Task: estimate the DD-r²SCANH result for Bi3AsSe3Te3 in R3m.
Answer: calculated energy band gap 0.78 eV

Q: What does HSE06 give for Ni5Cu5Co2 in C2/m (under biaxial strain of +1.5% in the (001) plane)?
A: The calculated energy band gap is 0.00 eV.

Q: What does HSE06 give for AlFeO4 in I4_1md?
A: The calculated energy band gap is 0.51 eV.

Task: estimate the r2SCAN result for NiMnGe in P-62m.
Answer: calculated energy band gap 0.00 eV

Q: What does evGW0@r²SCAN give for TlScLi2S2Se2 in P1 (uniaxially strained by -2.25% along [010])?
A: The calculated energy band gap is 3.28 eV.

Q: What does r2SCAN give for the (110) surface of SrPt2In3 in Cmcm (20.2 Å film)?
A: The calculated energy band gap is 0.00 eV.

Q: What does HSE06 give for Rb2PO3F (dirubidium monofluorophosphate) in Pnma?
A: The calculated energy band gap is 6.24 eV.

Task: estimate the WC result for InLaGeN2O2 in P3m1 (at the lattice parameters of LaYGeN2O2).
Answer: calculated energy band gap 0.68 eV

Q: What does HSE06 give for Gd4Rb3CsSe8 in R-3m?
A: The calculated energy band gap is 2.45 eV.

Q: What does HSE06 give for B3AsP2 in Cmc2_1?
A: The calculated energy band gap is 1.78 eV.

Q: What does HSE06 give for GaCs3As2 in P2_1/c?
A: The calculated energy band gap is 1.50 eV.

Q: What does HSE06 give for AuKFrSb in P2_1/m?
A: The calculated energy band gap is 0.99 eV.

Task: estimate the rVV10 result for Re4S2Te3Se3 in Pm.
Answer: calculated energy band gap 0.00 eV

Task: estimate the HSE06 result for natisite-type TiNa2GeO5.
Answer: calculated energy band gap 5.33 eV

Q: What does HSE06+D3(BJ) give for a two-dimensional structure of Ga2InTe3 in Cm (2 layers thick)?
A: The calculated energy band gap is 1.89 eV.

Q: What does r2SCAN give for Al2CuPS2 in I-4m2?
A: The calculated energy band gap is 1.50 eV.

Q: What does HSE06 give for Al2BeSiN4 in Pmn2_1?
A: The calculated energy band gap is 6.40 eV.

Q: What does HSE06+D3 give for NO2 in Im-3 (at 3 GPa)?
A: The calculated energy band gap is 4.49 eV.

Task: estimate the Hartree-Fock result for Nb2CaSrN2O4 in I4mm (remark: doubtful: the step to a band edge, which was taken from another method's bands, may not hold here).
Answer: calculated energy band gap 11.47 eV

Task: estimate the HSE06 result for Cu6CoGeS8 in F-43m.
Answer: calculated energy band gap 0.00 eV

Task: estimate the r²SCAN+rVV10 result for SnGa2O3 in C2/m (spin-unpolarized).
Answer: calculated energy band gap 0.00 eV

Task: estimate the DD-RSH-CAM result for CdCs2O2 in I4/mmm (at the lattice parameters of Rb2CdO2).
Answer: calculated energy band gap 4.42 eV

Task: estimate the HSE06 with spin-orbit coupling result for V4Ba2Te3O18 in C2/c (r²SCAN-relaxed geometry).
Answer: calculated energy band gap 4.18 eV

Task: estimate the HSE06 result for CuKSe4 in P2_13.
Answer: calculated energy band gap 2.16 eV

Task: estimate the HSE06 result for Np2H2SeS in P-3m1.
Answer: calculated energy band gap 1.36 eV

Task: estimate the HSE06 result for VNaCl4 in C2/c.
Answer: calculated energy band gap 2.61 eV

Q: What does HSE06 give for BaAl2Ti2O8 in P-3?
A: The calculated energy band gap is 6.58 eV.

Task: estimate the PBEsol result for Sn3Pt2IrRu3Ti3 in Imm2 (uniaxially strained by +2.25% along [100]).
Answer: calculated energy band gap 0.00 eV

Task: estimate the LDA result for CuPt-type AgPd.
Answer: calculated energy band gap 0.00 eV

Task: estimate the revPBE+D3 result for Li2MoO3(TeO3) in P21/c.
Answer: calculated energy band gap 2.93 eV

Q: What does HSE06 give for InSeCl (indium selenochloride) in P2_1/c?
A: The calculated energy band gap is 2.90 eV.

Task: estimate the HSE06 result for CaO (burnt lime) in F-43m.
Answer: calculated energy band gap 4.74 eV
In experiments on CaO (Fm-3m), the band gap is 6.9 eV (direct, from optical data).